Calculated properties

| crystal | space group | method | result |
|---|---|---|---|
| orthorhombic RbKCu2O2 | Amm2 | HSE06 | volume of the conventional unit cell 279.1 Å³; number of formula units Z 2 |
| tetragonal LuBi2O4Cl | P4/mmm | PET-OMat-S+D3(BJ) (machine-learned potential) | volume of the conventional unit cell 129.3 Å³; number of atoms in the cell 8 |
| rhombohedral RbYTl2I6 | R3 | HSE06 | volume of the conventional unit cell (hexagonal axes, 30 atoms) 1498 Å³; volume per atom 49.93 Å³ |
| 1T-HfSe2 | P-3m1 | PBE+D3(BJ) | volume of the conventional unit cell 72.92 Å³; number of formula units Z 1; volume per atom 24.31 Å³ |
| cubic ZnPtAs | F-43m | N12 | volume of the conventional unit cell 207.7 Å³; number of atoms in the cell 12 |
| rhombohedral Sr2Cu2Al | R-3m | PBEsol | volume of the conventional unit cell (hexagonal axes, Z = 3) 429.1 Å³; volume per atom 28.60 Å³ |
| trigonal Hf3Ti6Sn2C6Sb4 | P-31m | r2SCAN | volume of the conventional unit cell (Z = 1) 359.1 Å³ |
| MnIr4AlB2 | R-3m | r2SCAN | volume of the conventional unit cell (hexagonal axes, 24 atoms) 295.7 Å³; volume per atom 12.32 Å³ |